Simulation summary

When PtIn2Te5 (P-3) is calculated with r2SCAN+rVV10, the D_calc is 6.59 g/cm3, the decomposition energy (negative if stable) is 54 meV per atom, the cohesive energy is 3.36 eV/atom and the Fermi-level density of states is 0.11 per eV per atom.

We ran a learned potential on amorphous Se-Ge-Ga-S (37 at.% Ge, 13 at.% Ga and 8.5 at.% S, balance Se) and found that its mass density ρ_m is 4.561 g/cm3, its number density (ρ_N) is 38.449 atoms/nm³ and its mean coordination number is 3.165.

When amorphous Al58Si35Ba7 oxynitride with 40% N is calculated with r2SCAN+rVV10 (remark: a learned potential made the glass), the material density is 3.27 g/cm3.

When Co2Ir (C2/m, no. 12) is calculated with r2SCAN meta-GGA, the D_calc is 14.1 g/cm3.

When CaCoN (P42/mmc, no. 131) is calculated with r2SCAN meta-GGA, the D_calc is 4.20 g/cm3, the decomposition energy (negative if stable) is -21 meV per atom and the cohesive energy is 4.58 eV/atom.

We ran r2SCAN meta-GGA on Hf3O4H4 (P21/m, no. 11) and found that its D_calc is 10.28 g/cm3, its decomposition energy (negative if stable) is -3 meV per atom, its cohesive energy is 5.84 eV/atom and its Fermi-level density of states is 0.01 per eV per atom.

We ran r2SCAN+rVV10 on Ni2In3 (P-3m1) and found that its D_calc is 8.84 g/cm3, its cohesive energy is 3.78 eV/atom and its Fermi-level density of states is 0.311 per eV per atom.

We ran r2SCAN meta-GGA on ScGaO (P-1, no. 2) and found that its D_calc is 5.06 g/cm3, its decomposition energy (negative if stable) is 96 meV per atom, its cohesive energy is 5.51 eV/atom and its Fermi-level density of states is 0.15 per eV per atom.

We ran r2SCAN meta-GGA on Ti7VO8(SO4)8 (P1) and found that its D_calc is 2.86 g/cm3, its decomposition energy (negative if stable) is 4 meV per atom and its cohesive energy is 5.30 eV/atom.

We ran r2SCAN+rVV10 on Sc2SnO5 (P-1, no. 2) and found that its D_calc is 5.18 g/cm3, its decomposition energy (negative if stable) is 41 meV per atom and its cohesive energy is 6.41 eV/atom.

We ran r2SCAN meta-GGA on Mg5Al16O3 (I4mm, no. 107) and found that its D_calc is 2.76 g/cm3, its decomposition energy (negative if stable) is 76 meV per atom, its cohesive energy is 3.78 eV/atom and its Fermi-level density of states is 0.28 per eV per atom.

We ran r2SCAN meta-GGA on PrSi2 (I41/amd) and found that its D_calc is 5.15 g/cm3, its decomposition energy (negative if stable) is 10 meV per atom and its Fermi-level density of states is 0.46 per eV per atom. In experiments on it, the density is 5.46 g/cm³ (tetragonal, 298 K).

We ran r2SCAN+rVV10 on amorphous Ta69Zr25Hf6 oxide (remark: a learned potential made the glass) and found that its material density is 7.277 g/cm3, its Young's modulus (Y) is 105.821 GPa, its mean coordination of the cations is 5.914, its mean bond length is 2.014 angstrom and its energy of formation is -3.198 eV/atom.

We ran r2SCAN meta-GGA on Ba5Zr2P3 (P21/c, no. 14) and found that its D_calc is 3.90 g/cm3, its decomposition energy (negative if stable) is 58 meV per atom, its cohesive energy is 4.10 eV/atom and its Fermi-level density of states is 0.40 per eV per atom.

When WBi3 (Pnma, no. 62) is calculated with r2SCAN+rVV10, the D_calc is 11.47 g/cm3, the decomposition energy (negative if stable) is 375 meV per atom, the cohesive energy is 3.63 eV/atom and the Fermi-level density of states is 0.40 per eV per atom.

We ran r2SCAN meta-GGA on KSrNi2Ti8N12 (C2/m) and found that its D_calc is 4.96 g/cm3, its decomposition energy (negative if stable) is 112 meV per atom, its cohesive energy is 5.80 eV/atom and its Fermi-level density of states is 0.19 per eV per atom.

We ran r2SCAN meta-GGA on amorphous Mo65Ni35 (remark: a learned potential made the glass) and found that its material density is 9.80 g/cm3.

We ran r2SCAN+rVV10 on BaAgTe2S4 (I-42m) and found that its D_calc is 5.22 g/cm3.

We ran r2SCAN+rVV10 on NbS2 (P63mc, no. 186) and found that its D_calc is 4.42 g/cm3. Experimentally, NbS2 (phase not stated) has a density of 4.4 g/cm³.

When amorphous Hf26.5Al8.3Zr3O43.5N18.7 is calculated with r2SCAN+rVV10 (remark: a learned potential made the glass), the material density is 8.42 g/cm3.

We ran r2SCAN+rVV10 on Na2MnSnS4 (C2, no. 5) and found that its D_calc is 3.16 g/cm3, its decomposition energy (negative if stable) is 44 meV per atom and its cohesive energy is 3.71 eV/atom.

We ran r2SCAN+rVV10 on GaAl3As4 (I-42m, no. 121) and found that its D_calc is 4.12 g/cm3, its decomposition energy (negative if stable) is 3 meV per atom and its cohesive energy is 3.88 eV/atom.

When Hf3GaO (Cmcm) is calculated with DFT (PBEsol), the D_calc is 12.95 g/cm3, the decomposition energy (negative if stable) is 14 meV per atom and the Fermi-level density of states is 0.47 per eV per atom.

When BeAlSiO3N (P21/m, no. 11) is calculated with DFT (PBEsol), the D_calc is 3.00 g/cm3 and the decomposition energy (negative if stable) is 54 meV per atom.

We ran r2SCAN meta-GGA on a randomly substituted solid solution of AlxCo1−xP (x = 0.733) (F-43m, no. 216) and found that its D_calc is 2.91 g/cm3.

When amorphous Ge12Sb11Te72Se5 is calculated with r2SCAN+rVV10 (remark: a learned potential made the glass), the material density is 5.62 g/cm3.

When amorphous Te-Se-Ge-Si (26.1 at.% Se, 25 at.% Ge and 8 at.% Si, balance Te) is calculated with a learned potential, the mass density ρ_m is 4.635 g/cm3, the number density (ρ_N) is 29.949 atoms/nm³ and the mean coordination number is 2.697.

We ran r2SCAN meta-GGA on Mn3Al2Sn5Si4 (P4/mmm) and found that its D_calc is 6.10 g/cm3, its decomposition energy (negative if stable) is 113 meV per atom, its cohesive energy is 3.78 eV/atom and its Fermi-level density of states is 0.35 per eV per atom.

When amorphous (Ti0.54Si0.46)O2 is calculated with r2SCAN+rVV10 (remark: a learned potential made the glass), the material density is 2.946 g/cm3, the Young's modulus (Y) is 72.918 GPa, the mean coordination of the cations is 4.630, the mean bond length is 1.779 angstrom and the energy of formation is -3.106 eV/atom.

We ran r2SCAN+rVV10 on NaTaN2 (Fd-3m, no. 227) and found that its D_calc is 8.50 g/cm3, its decomposition energy (negative if stable) is 60 meV per atom and its cohesive energy is 5.87 eV/atom.

We ran r2SCAN meta-GGA on pyrite-type MgF2 and found that its D_calc is 3.44 g/cm3, its decomposition energy (negative if stable) is 57 meV per atom and its cohesive energy is 4.93 eV/atom. Experiment gives MgF2 (P42/mnm) a cohesive energy of 1471 kJ/mol (atomization energy of the solid). Experiment gives MgF2 (tetragonal, P42/mnm) a density of 3.177 g/cm³ (single crystal, 298 K).

We ran r2SCAN meta-GGA on Be2Si2P3Bi (C2) and found that its D_calc is 4.147 g/cm3, its average nearest-neighbor distance is 2.238 angstrom, its unit cell dimension a is 11.83 angstrom, its cell parameter along the b axis is 5.319 angstrom, its c lattice constant is 5.342 angstrom and its angle β between the conventional lattice vectors a and c is 116.3 °.